Computed values

Mg2CuAgAl2 (C2/m); SevenNet-0 (machine-learned potential); volume of the conventional unit cell (Z = 2): 206.7 Å³
PbGe7 (Pmm2); PET-MAD-S 1.6 (machine-learned potential); volume of the conventional unit cell (Z = 1): 201.4 Å³